First-principles data

DFT (r2SCAN) run on monoclinic SnF2 [C2/c] finished: total spin moment per formula unit = 0.00 μB
DFT (PBEsol) run on tetragonal NdThGeP [I4_1md] (remark: 4f moments left out) finished: magnetic moment = 0.00 μB per formula unit
DFT (r2SCAN) run on orthorhombic Tb6OsPt [I222] (remark: 4f moments left out) finished: net magnetic moment = 0.00 μB per formula unit
rev-vdW-DF2 run on orthorhombic PdNO2F6 [Cmmm] (remark: another spin order may be lower) finished: net magnetic moment = 0.98 μB/formula unit
DFT (r2SCAN) run on tetragonal MgCoMn2B [P4/mmm] (remark: another spin order may be lower) finished: magnetic moment per formula unit = 7.97 μB
DFT (r2SCAN) run on monoclinic ZnZr32Te31 [Cm] finished: magnetic moment per formula unit = 0.00 μB
DFT (PBEsol) run on hexagonal MnCN2 [P-6m2] finished: total magnetic moment per formula unit = 0.00 μB
DFT (r2SCAN) run on Gd3TiO [P-4m2] (remark: another spin order may be lower) finished: net moment per formula unit = 1.62 μB